compound & space group & system & experimental value & functional & result \\
\hline
Pt$_{2}$GaSb & No. 187 & - & - & r2SCAN meta-GGA & elastic stiffness C11 193 GPa; elastic stiffness C12 141 GPa; elastic stiffness C13 94.1 GPa; elastic stiffness C33 337 GPa; elastic stiffness C44 51.3 GPa \\
33R-SiC & R3m & - & SiC (6H, P63mc): density 3210 kg/m³, or 3.21 g/cm³ (300 K); SiC (β (cubic), F-43m): cohesive energy 6.34 eV per atom & r2SCAN meta-GGA & energy above the convex hull 0.0 meV/atom; E$_{coh}$ per atom 6.44 eV/atom; volumetric mass density 3.22 g/cm³ \\
SrLaO$_{4}$ & No. 8 & (100) biaxial strain, ε = +1.5% & - & r2SCAN meta-GGA & energy relative to the unstrained structure 1.917 meV/atom; mean in-plane stress σ$_{∥}$ (positive = tensile) 1.230 GPa \\
Ba5Ga2Sn & I4/mcm & - & - & r2SCAN meta-GGA & Ba 5d contribution to N(E$_{F}$) in states per eV per Ba atom 0.42; Ga 4s contribution to N(E$_{F}$) in states per eV per Ga atom 0.018; Ga 4p contribution to N(E$_{F}$) in states per eV per Ga atom 0.51; Sn 5s contribution to N(E$_{F}$) in states per eV per Sn atom 0.008; Sn 5p contribution to N(E$_{F}$) in states per eV per Sn atom 0.15 \\
GdCu4In & F-43m & - & - & r2SCAN meta-GGA & indium electric field gradient (EFG) asymmetry parameter 0.29; In quadrupolar coupling constant C$_{Q}$ (absolute value) 2.14 MHz; frequency of the uppermost In NQR line 0.355 MHz \\
C$_{6}$H$_{18}$O$_{6}$P$_{3}$RuS$_{6}$ & No. 15 & - & - & r2SCAN+rVV10 & calculated smallest direct gap 0.70 eV \\
Cr$_{2}$Se$_{2}$ClI & No. 25 & (001) biaxial strain, ε = +3% & - & rev-vdW-DF2 & mean atomic volume 25 Å³ per atom \\
HfZr6Zn & Pm-3 & - & - & r2SCAN meta-GGA & σ$_{abs}$/V for a small spherical nanoparticle in water at λ = 400–700 nm 16 μm²/μm³; σ$_{abs}$/V for a small spherical nanoparticle in water at λ = 700–1350 nm 3.6 μm²/μm³ \\
Na$_{6}$ZnCl$_{8}$ & No. 225 & - & - & r2SCAN meta-GGA & mean atomic volume 23 Å³ per atom \\
SrCa$_{2}$Sb$_{2}$ & No. 164 & - & - & HSE06 hybrid DFT & calculated energy band gap 1.7 eV \\
Sc$_{5}$CoPd$_{4}$ & No. 123 & - & - & r2SCAN meta-GGA & ρλ figure of merit along the worst transport axis 15.1 ×10⁻¹⁶ Ω m²; degree of transport spin polarisation 21 % \\
K$_{2}$Tl$_{2}$PbCl$_{6}$ & No. 12 & - & - & r2SCAN+rVV10 & m$_{e}$* 0.66 m_e \\
NaTaN$_{2}$ & No. 166 & - & - & r2SCAN + spin-orbit coupling & S (undoped, τ ∝ 1/DOS, 900 K) 387 μV/K \\
MgVF6 & P-1 & - & - & r2SCAN+U & u$_{rms}$(Mg) along b at 298 K 0.096 angstrom; r.m.s. amplitude of thermal vibration of Mg along the c-axis at T = 298 K 0.088 angstrom; r.m.s. amplitude of thermal vibration of V along the c-axis at T = 298 K 0.078 angstrom \\
Eu(H$_{2}$SO$_{4}$)$_{2}$(HSO$_{4}$)$_{2}$ & No. 2 & - & - & r2SCAN+rVV10 & total magnetic moment per atom 0.3 μB/atom \\
Sr$_{2}$MgCu$_{2}$ & No. 127 & - & - & r2SCAN meta-GGA & position of the reflectivity dip 410 nm; reflectivity at the dip wavelength 48 % \\